AsCs2NaO4 in P2_1/m, no. 11
functional: r2SCAN
Fröhlich polaron constant α of conduction electrons: 3.39
stabilisation energy of the electron polaron: 112 meV
polaron mass for electrons: 0.87 m₀
hole–LO-phonon Fröhlich coupling αh: 13.6
average ħω_LO: 32 meV

Hg2NO4 in P2_1/c, no. 14
functional: r2SCAN+rVV10 and r2SCAN
Fröhlich polaron constant α of conduction electrons: 2.86
stabilisation energy of the electron polaron: 78 meV
polaron mass for electrons: 1.4 m₀
hole–LO-phonon Fröhlich coupling αh: 3.62
E_bind of the hole polaron: 100 meV
h⁺ polaron eff. mass: 2.9 m₀

CuDy3GeS7 in P6_3, no. 173
functional: r2SCAN
Fröhlich polaron constant α of conduction electrons: 1.35
stabilisation energy of the electron polaron: 43 meV
polaron mass for electrons: 0.91 m₀
hole–LO-phonon Fröhlich coupling αh: 1.67
E_bind of the hole polaron: 52 meV
h⁺ polaron eff. mass: 1.4 m₀

F6PtSn in C2/m, no. 12
functional: r2SCAN+rVV10 and r2SCAN
Fröhlich polaron constant α of conduction electrons: 5.14
stabilisation energy of the electron polaron: 242 meV
hole–LO-phonon Fröhlich coupling αh: 9.96
average ħω_LO: 44 meV

InLuO3 in P6_3cm, no. 185
functional: r2SCAN
Fröhlich polaron constant α of conduction electrons: 1.45
stabilisation energy of the electron polaron: 93 meV
polaron mass for electrons: 0.46 m₀
hole–LO-phonon Fröhlich coupling αh: 4.67
E_bind of the hole polaron: 314 meV
average ħω_LO: 63 meV

ordered In0.5Ga0.5N in Pmc2_1, no. 26
functional: r2SCAN
Fröhlich polaron constant α of conduction electrons: 0.271
stabilisation energy of the electron polaron: 21 meV
polaron mass for electrons: 0.11 m₀
hole–LO-phonon Fröhlich coupling αh: 0.842
E_bind of the hole polaron: 67 meV
average ħω_LO: 79 meV

F2NbS2 in P-1, no. 2
functional: r2SCAN+rVV10 and r2SCAN
Fröhlich polaron constant α of conduction electrons: 1.74
stabilisation energy of the electron polaron: 101 meV
hole–LO-phonon Fröhlich coupling αh: 2.50
E_bind of the hole polaron: 145 meV
average ħω_LO: 56 meV

O3Sn2 in C2/m, no. 12
functional: r2SCAN+rVV10 and r2SCAN
Fröhlich polaron constant α of conduction electrons: 0.865
stabilisation energy of the electron polaron: 57 meV
polaron mass for electrons: 0.44 m₀
hole–LO-phonon Fröhlich coupling αh: 1.60
E_bind of the hole polaron: 106 meV
h⁺ polaron eff. mass: 1.5 m₀

AgBO4Si in I-4, no. 82
functional: r2SCAN
Fröhlich polaron constant α of conduction electrons: 1.83
stabilisation energy of the electron polaron: 146 meV
polaron mass for electrons: 0.72 m₀
hole–LO-phonon Fröhlich coupling αh: 6.46
average ħω_LO: 78 meV

CH4LiN3 in P2_1/c, no. 14
functional: r2SCAN+rVV10 and r2SCAN
Fröhlich polaron constant α of conduction electrons: 1.75
stabilisation energy of the electron polaron: 150 meV
polaron mass for electrons: 1.3 m₀
hole–LO-phonon Fröhlich coupling αh: 4.93
average ħω_LO: 84 meV

As2Ba4O in I4mm, no. 107
functional: r2SCAN+rVV10 and r2SCAN
Fröhlich polaron constant α of conduction electrons: 1.44
stabilisation energy of the electron polaron: 31 meV
polaron mass for electrons: 0.36 m₀
hole–LO-phonon Fröhlich coupling αh: 1.77
E_bind of the hole polaron: 38 meV
h⁺ polaron eff. mass: 0.61 m₀